Calculations on PbI$_{2}$ in P-3m1 with hybrid DFT (HSE06) yield a computed electronic band gap of a single layer of 3.30 eV.
With hybrid DFT (HSE06), we obtain for CePuBr$_{6}$ in C2/m a computed electronic band gap of a single layer of 3.43 eV.
With hybrid DFT (HSE06), we obtain for Zr2I3Br in Pmn21 a computed electronic band gap of a single layer of 0.96 eV.
With r2SCAN+rVV10, we obtain for SrSn2O3 in Pcca a computed electronic band gap of a single layer of 2.95 eV, a computed monolayer direct band gap of 3.09 eV and a computed monolayer bandgap with SOC of 2.94 eV.